First-principles data

r2SCAN gives HfPdAu2 (Pmmn) a lattice constant a of 4.798 Å, a lattice constant b of 5.728 Å, a lattice constant c of 5.016 Å, a density of 16.35 g/cm³, a mean distance to the nearest neighbour of 2.826 Å and a shortest distance between two atoms of 2.825 Å.

r²SCAN+rVV10 gives the (001) face of C4H14Br4N2Pb (P-1) (outermost layer 2 H, subsurface 2 H and N, from the bulk band edges) a surface ionization energy of 5.30 eV.

PBEsol predicts that NaLiBe2As2 (P-3m1) (remark: without LO-TO splitting) has a highest zone-center phonon frequency of 597 cm-1.

r2SCAN predicts that Zr3NbC2N2 (R-3m) has a superconducting temperature at other mu star (0.10) of 13 K and a superconducting temperature at other mu star (0.16) of 7.0 K.